According to DFT-PBEsol, CrRuP [Pnma] has a M_tot of 0.00 μB per formula unit.